Compound & Symmetry & System & Theory & Result \\
\hline
Cs$_2$PbCl$_2$F$_2$ & I4/mmm & - & r2SCAN+rVV10 & cell volume per atom 28.9 A^3/atom \\
LaTeCl & Pnma & - & HSE06 & theoretical bandgap energy 1.54 eV \\
SnSi$_2$Ge$_3$ & C222 & +2% equibiaxial strain in (001), other strain components zero & PBEsol & mean nearest-neighbor separation 2.484 Å; minimum distance from Ge to its nearest neighbors 2.451 Å; d$_{max}$ from Ge to its first coordination shell 2.625 Å \\
Tl3BaInI6 & I4mm & - & G0W0@r2SCAN (with r2SCAN's spin-orbit coupling added) & theoretical direct bandgap E$_g$,dir (G0W0 with SOC) 3.04 eV; theoretical energy of the minimum direct gap above E$_g$ in G₀W₀ with SO coupling 0.30 eV \\